crystal, space group, theory, visible light transmittance of a 10 nm film [%], hyperbolic window width [eV], average interband dielectric loss factor ε″ over the 800–2500 nm band
monoclinic Ba4SrBi3O12, C2/m, r2SCAN, 71, 0.65, 0.09